First-principles data

According to DFT-r2SCAN, Y3NbO7 in C2221 has a vib. entropy (50 K) of 14 J/(mol K), a vib. entropy (100 K) of 54 J/(mol K), a vib. entropy (200 K) of 146 J/(mol K), a vib. entropy (298 K) of 224 J/(mol K), a vib. entropy (600 K) of 393 J/(mol K) and a vib. entropy (1000 K) of 527 J/(mol K). At the r2SCAN+rVV10 level, CuAu-ordered In₀.₅Ga₀.₅Sb in P4̄m2, #115 shows a CV at 50 K of 20.6 J/(mol K), a CV at 100 K of 36.4 J/(mol K), a CV at 200 K of 45.6 J/(mol K), a CV at 298 K of 48.0 J/(mol K), a CV at 600 K of 49.4 J/(mol K) and a CV at 1000 K of 49.8 J/(mol K). At the r2SCAN+rVV10 level, lanthanum oxyiodide (LaOI) in P4/nmm, #129 shows a vib. entropy (50 K) of 15.9 J/(mol K), a vib. entropy (100 K) of 40.8 J/(mol K), a vib. entropy (200 K) of 78.3 J/(mol K), a vib. entropy (298 K) of 104.1 J/(mol K), a vib. entropy (600 K) of 153.6 J/(mol K) and a vib. entropy (1000 K) of 191.1 J/(mol K). At the DFT-r2SCAN level, Y₄ZrRh₅ in P4/mmm, #123 shows an E above hull of 7 meV atom⁻¹, an atomisation energy per atom of 5.80 eV/atom, an electronic DOS g(EF) of 0.51 per eV per atom, an unenhanced Sommerfeld coefficient γ of 12.1 mJ/(mol K²) and a density of 8.18 g/cm^3. At the DFT-r2SCAN level, CaMg₉Ni₃ in C2/m, #12 shows an E above hull of 66 meV atom⁻¹, an atomisation energy per atom of 2.47 eV/atom, an electronic DOS g(EF) of 0.49 per eV per atom, an unenhanced Sommerfeld coefficient γ of 15.1 mJ/(mol K²) and a density of 2.90 g/cm^3. According to DFT-r2SCAN, tetragonal spinel LiZnNbO4 in P4322 has a vib. entropy (50 K) of 7.0 J/(mol K), a vib. entropy (100 K) of 30.1 J/(mol K), a vib. entropy (200 K) of 84.0 J/(mol K), a vib. entropy (298 K) of 131.6 J/(mol K), a vib. entropy (600 K) of 236.6 J/(mol K) and a vib. entropy (1000 K) of 321.3 J/(mol K). At the PBEsol+DMFT level, NbZrB₂ in Amm2, #38 (remark: doubtful: differences from other cells or methods may come from unequal k-meshes, smearings or other settings) shows an electronic specific-heat coefficient γ of 3.676 mJ/(mol K²). According to DFT-r2SCAN, ZrPd₁₂Bi₃ in P4/mmm, #123 has an E above hull of 25 meV atom⁻¹, an atomisation energy per atom of 4.23 eV/atom, an electronic DOS g(EF) of 0.71 per eV per atom, an unenhanced Sommerfeld coefficient γ of 26.7 mJ/(mol K²), a density of 12.22 g/cm^3 and a spin-orbit-corrected formation energy per atom of -0.333 eV/atom. At the DFT-r2SCAN level, Mn₂Ru₃Al in Cmmm, #65 shows an E above hull of 23 meV atom⁻¹, an atomisation energy per atom of 5.17 eV/atom, an electronic DOS g(EF) of 0.64 per eV per atom, an unenhanced Sommerfeld coefficient γ of 9.06 mJ/(mol K²) and a density of 9.15 g/cm^3. According to DFT-r2SCAN, Ca₄Au₃Si in Pmm2, #25 has an E above hull of 58 meV atom⁻¹, an atomisation energy per atom of 3.64 eV/atom, an electronic DOS g(EF) of 0.53 per eV per atom, an unenhanced Sommerfeld coefficient γ of 10.08 mJ/(mol K²), a density of 6.48 g/cm^3 and a spin-orbit-corrected formation energy per atom of -0.743 eV/atom. According to DFT-r2SCAN, Bi2CuMnS5 in Cmc21 has an E above hull of 60 meV atom⁻¹, an atomisation energy per atom of 3.43 eV/atom, an electronic DOS g(EF) of 0.25 per eV per atom, an unenhanced Sommerfeld coefficient γ of 5.31 mJ/(mol K²), a density of 5.83 g/cm^3 and a spin-orbit-corrected formation energy per atom of -0.431 eV/atom. According to DFT-r2SCAN, Ti₈Mo₂Os in C2/m, #12 has an E above hull of 26 meV atom⁻¹, an atomisation energy per atom of 5.35 eV/atom, an electronic DOS g(EF) of 0.98 per eV per atom, an unenhanced Sommerfeld coefficient γ of 25.5 mJ/(mol K²), a density of 7.14 g/cm^3 and a spin-orbit-corrected formation energy per atom of -0.181 eV/atom.